Calculations on La2PS in P4/mmm with r2SCAN+rVV10 yield an energy above hull of 1 meV/atom, a cohesive energy of 5.96 eV/atom, a states at Fermi level of 0.34 per eV per atom, an unenhanced Sommerfeld coefficient of 3.24 mJ/(mol K²) and a density of 5.36 g/cm³.

With DFT-r2SCAN, we obtain for Ta3MoMn8 in P3m1 an energy above hull of 27 meV/atom, a cohesive energy of 4.66 eV/atom, a states at Fermi level of 0.67 per eV per atom, an unenhanced Sommerfeld coefficient of 19.0 mJ/(mol K²), a density of 10.56 g/cm³ and a formation energy with spin-orbit coupling of -0.057 eV/atom.

With DFT-r2SCAN, we obtain for Hf2Ni3Al in P6_3/mmc an energy above hull of 59 meV/atom, a cohesive energy of 5.59 eV/atom, a states at Fermi level of 0.78 per eV per atom, an unenhanced Sommerfeld coefficient of 10.98 mJ/(mol K²), a density of 10.93 g/cm³ and a formation energy with spin-orbit coupling of -0.547 eV/atom.

With DFT-r2SCAN, we obtain for Mg6NiSn in P4_2cm an energy above hull of 23 meV/atom, a cohesive energy of 2.39 eV/atom, a states at Fermi level of 0.25 per eV per atom, an unenhanced Sommerfeld coefficient of 4.80 mJ/(mol K²), a density of 3.22 g/cm³ and a formation energy with spin-orbit coupling of -0.121 eV/atom.